Within r²SCAN+rVV10, RbPu2Cl5 (space group I4/mcm) is found to have a conventional cell volume of 844.2 Å³ and a number of atoms in the cell of 32.
ScOBr (space group Pmmn) was studied in r²SCAN+D3(BJ)-ATM, where its conventional cell volume (6 atoms) equals 122.0 Å³.
Within MACE-MPA-0 (machine-learned potential), TaNbC2 (space group P-6m2) is found to have a conventional cell volume (4 atoms) of 46.88 Å³.
Within OFR2, TiMo3 (space group Immm) is found to have a conventional cell volume of 123.3 Å³ and a number of atoms in the cell of 8.
Within r²SCAN+rVV10, BaSrI4 (space group Imma) is found to have a conventional cell volume of 1154 Å³, a number of formula units Z of 4 and a volume per atom of 48.10 Å³.
Ruddlesden–Popper LiLaTiO4 was studied in DFT-HSE06, where its conventional cell volume equals 170.5 Å³ and its number of formula units Z equals 2.
Within MACE-MPA-0 (machine-learned potential), Mg3SnO4 (space group Cmmm) is found to have a conventional cell volume of 184.6 Å³, a number of formula units Z of 2 and a volume per atom of 11.54 Å³.
Within DFT-r2SCAN, MgCdSi (space group P3) is found to have a conventional cell volume of 1594 Å³ and a number of formula units Z of 25.
Hf2ReZn (space group Fm-3m) was studied in DFT-r2SCAN, where its conventional cell volume equals 282.9 Å³ and its number of atoms in the cell equals 16.
Pt2In3 (space group P63/mmc) was studied in DFT-r2SCAN, where its conventional cell volume equals 214.6 Å³ and its number of atoms in the cell equals 10.
Ga4P3As (space group P3m1) was studied in GFN1-xTB (tight binding), where its conventional cell volume equals 182.9 Å³, its number of formula units Z equals 1 and its volume per atom equals 22.86 Å³.
Within BLYP, cubic perovskite SrZrO3 is found to have a conventional cell volume (5 atoms) of 74.74 Å³.
Si4GeSn3 (space group Cm) was studied in DFT-r2SCAN, where its conventional cell volume equals 410.6 Å³, its number of formula units Z equals 2 and its volume per atom equals 25.66 Å³.
Within DFT-PBEsol, Rh2PtAl3 (space group P4/mmm) is found to have a conventional cell volume of 81.24 Å³, a number of atoms in the cell of 6 and a volume per atom of 13.54 Å³.
Rb2KMnCl5 (space group P4/mmm) was studied in r²SCAN+rVV10, where its conventional cell volume equals 267.5 Å³, its number of formula units Z equals 1 and its volume per atom equals 29.72 Å³.
Within DFT-PBE, ZrNb2Co2Pd7 (space group Pmmn) is found to have a conventional cell volume of 366.0 Å³, a number of atoms in the cell of 24 and a volume per atom of 15.25 Å³.